Calculated properties

r²SCAN predicts that BaGeN2 (space group Cmce) has an abs(CQ) for Ge of 21.8 MHz and a position of the highest-frequency peak in the germanium NQR spectrum of 3.62 MHz. r²SCAN predicts that Ba8CaB6N12 (space group Pm-3m) has a VB1–VB2 splitting of 0.00 eV. r2SCAN+rVV10 predicts that C21H30AuF6Sb (space group R3) has a pressure derivative of the band gap of -105 meV/GPa, a calculated volume deformation potential of the band gap aV of 1.49 eV, a calculated direct band gap deformation potential ∂Eg,dir/∂ln V of 1.45 eV and a modulus of hydrostatic compression of 14.2 GPa. r2SCAN+rVV10 predicts that LaGaSe2 (space group Pm) (T/K = 300) has a frequency at 50% cumulative lattice thermal conductivity of 51 cm^-1 and a frequency at 90% cumulative lattice thermal conductivity of 113 cm^-1.